{"compound": "cubic Dy3SnC", "space_group": "Pm-3m, cubic", "method": "r2SCAN", "number of 5d electrons per dysprosium atom in filled states": 2.0, "number of 5s electrons per tin atom in filled states": 1.3, "occupied Sn 5s band center relative to the Fermi level [eV]": -7.84, "number of 5p electrons per tin atom in filled states": 3.1, "occupied Sn 5p band center relative to the Fermi level [eV]": -2.53, "number of 2p electrons per carbon atom in filled states": 3.3}
{"compound": "orthorhombic Sc2AgZn3", "space_group": "Pmm2, orthorhombic", "method": "r2SCAN", "number of 3d electrons per scandium atom in filled states": 2.1, "occupied Sc 3d band center relative to the Fermi level [eV]": -1.70, "number of 4d electrons per silver atom in filled states": 9.8, "occupied Ag 4d band center relative to the Fermi level [eV]": -5.32, "number of 3d electrons per zinc atom in filled states": 9.9, "occupied Zn 3d band center relative to the Fermi level [eV]": -7.34}
{"compound": "tetragonal Sc3Co2In", "space_group": "P4/mmm, tetragonal", "method": "r2SCAN", "number of 3d electrons per scandium atom in filled states": 1.9, "occupied Sc 3d band center relative to the Fermi level [eV]": -1.78, "number of 3d electrons per cobalt atom in filled states": 7.8, "occupied Co 3d band center relative to the Fermi level [eV]": -2.01, "number of 5s electrons per indium atom in filled states": 1.2, "occupied In 5s band center relative to the Fermi level [eV]": -5.93}
{"compound": "monoclinic C7H8ClNO", "space_group": "P21/c, monoclinic", "method": "r2SCAN+rVV10", "number of 2p electrons per nitrogen atom in filled states": 3.4, "occupied N 2p band center relative to the valence band maximum [eV]": -6.73, "number of 3p electrons per chlorine atom in filled states": 5.7, "occupied Cl 3p band center relative to the valence band maximum [eV]": -0.24}
{"compound": "monoclinic niobium(IV) chloride (NbCl4)", "space_group": "C2/m, monoclinic", "method": "r2SCAN+rVV10", "number of 4d electrons per niobium atom in filled states": 3.7, "number of 3p electrons per chlorine atom in filled states": 5.3, "occupied Cl 3p band center relative to the valence band maximum [eV]": -3.06}
{"compound": "rhombohedral Ba3LaInSe6", "space_group": "R-3c, rhombohedral", "method": "r2SCAN+rVV10", "number of 5p electrons per barium atom in filled states": 6.0, "occupied Ba 5p band center relative to the valence band maximum [eV]": -12.24, "number of 5d electrons per lanthanum atom in filled states": 1.8, "number of 4f electrons per lanthanum atom in filled states": 0.2, "occupied La 4f band center relative to the valence band maximum [eV]": -0.86, "number of 5s electrons per indium atom in filled states": 1.0}
{"compound": "In2GaF6", "space_group": "C2/m", "method": "r2SCAN", "number of 4p electrons per gallium atom in filled states": 0.6, "occupied Ga 4p band center relative to the Fermi level [eV]": -7.01, "number of 2p electrons per fluorine atom in filled states": 5.5, "occupied F 2p band center relative to the Fermi level [eV]": -5.71}
{"compound": "orthorhombic CaGaSb", "space_group": "Cmcm, orthorhombic", "method": "r2SCAN+rVV10", "number of 4s electrons per gallium atom in filled states": 1.2, "occupied Ga 4s band center relative to the Fermi level [eV]": -7.03, "number of 4p electrons per gallium atom in filled states": 2.2, "number of 5s electrons per antimony atom in filled states": 1.6, "occupied Sb 5s band center relative to the Fermi level [eV]": -9.55, "number of 5p electrons per antimony atom in filled states": 4.3}